{"formula": "intermetallic RhSn₄ (0001)", "sg": "P3₁21", "case": "outermost layer 2 Sn, subsurface Sn", "xc": "r2SCAN meta-GGA", "WF [eV]": 4.5}
{"formula": "Cu2GeS3", "sg": "Imm2", "xc": "TM", "electronic density of states near the Fermi level (within about 0.2 eV) [states/eV per atom]": 0.076}
{"formula": "Sc₄GaC₂Sb", "sg": "P6̄m2", "xc": "r2SCAN meta-GGA", "absorptive part of the interband relative permittivity at 0.5 eV": 7.6, "absorptive part of the interband relative permittivity at 0.75 eV": 22, "absorptive part of the interband relative permittivity at 1 eV": 22, "absorptive part of the interband relative permittivity at 1.25 eV": 22, "absorptive part of the interband relative permittivity at 1.5 eV": 17, "absorptive part of the interband relative permittivity at 2 eV": 14}
{"formula": "barium yttrium germanide BaYGe₂", "sg": "Pmmn", "xc": "r2SCAN meta-GGA", "formation energy from the elements [eV per atom]": -0.6}
{"formula": "calcium manganese palladium germanide Ca₂MnPd₄Ge₃", "sg": "P4̄m2", "xc": "r2SCAN meta-GGA", "Ca-3d N(E_F) per eV per Ca atom": 0.37, "Mn-3d N(E_F) per eV per Mn atom": 0.30, "Pd-4d N(E_F) per eV per Pd atom": 0.28, "Ge-4s N(E_F) per eV per Ge atom": 0.045, "Ge-4p N(E_F) per eV per Ge atom": 0.62}
{"formula": "lanthanum gold scandium telluride La₂AuScTe₅", "sg": "Cmc2₁", "xc": "r2SCAN+rVV10", "computed band gap [eV]": 0.1}
{"formula": "chromium sulfide Cr₂S₃", "sg": "P2₁/m", "xc": "r2SCAN meta-GGA", "⟨V_Bader⟩(Cr) [Å3]": 9.6, "⟨V_Bader⟩(S) [Å3]": 22.9}
{"formula": "ZrPd6Sn", "sg": "P4/mmm", "xc": "HSE06 hybrid DFT", "computed band gap [eV]": 0.0}
{"formula": "WTeS on GaSe", "xc": "r2SCAN+rVV10", "interlayer binding energy [meV/Å²]": 14.9, "interlayer spacing [Å]": 3.37, "interfacial dipole step ΔV [eV]": 0.0592}
{"formula": "2H-MoS₂", "sg": "P6₃/mmc", "case": "rhenium-selenium pair (Re_Mo–Se_S)", "xc": "HSE06 hybrid DFT", "remark": "shallow levels aren't counted", "max. stable charge state [e]": 1, "lowest stable q [e]": -1}
{"formula": "CaB₂O₄(I)", "xc": "r2SCAN meta-GGA", "electron band mass [m₀]": 0.53}
{"formula": "iron gallium fluoride FeGaF₅", "sg": "Immm", "xc": "r2SCAN+U and HSE06", "remark": "has imaginary modes", "static dielectric constant κ": 8}
{"formula": "non-crystalline 49.3Al₂O₃-50.7HfO₂ (mol%)", "xc": "r2SCAN meta-GGA", "remark": "a learned potential made the glass", "static dielectric constant": 12.771}
{"formula": "cesium lithium silver chloride Cs₂LiAgCl₄", "sg": "P4mm", "xc": "HSE06 hybrid DFT", "computed band gap [eV]": 4.2}
{"formula": "silver gallium telluride AgGaTe₂", "sg": "P4̄m2", "xc": "r2SCAN with spin–orbit coupling", "remark": "The undoped crystal's own electrons and holes change the coefficient by 10 μV/K or more up to 10¹⁹ per cm³ at 300 K, up to 10¹⁹ at 600 K and up to 10²⁰ at 900 K, and the second set's often at heavier doping and lower temperature too. Those values, of which some even have their sign reversed, hang on the gap, and on giving electrons and holes the same relaxation time. r2SCAN usually makes a gap too narrow. HSE06 gives these bands a gap of 0.31 eV", "thermopower S (undoped, T = 300 K) [uV/K]": -87, "thermopower S (undoped, T = 600 K) [uV/K]": -100, "thermopower S (undoped, T = 900 K) [uV/K]": -88}
{"formula": "calcium zinc silicide Ca₂Zn₃Si", "sg": "Fmmm", "case": "(0 0 1) face, outermost layer 2 Zn, subsurface ZnSi", "xc": "r2SCAN meta-GGA", "WF [eV]": 3.7}